## Sc2BN3 [P-3m1]
SevenNet-l3i5 (machine-learned potential) results
unit cell volume (Z = 1): 56.18 Å³
volume per atom: 9.363 Å³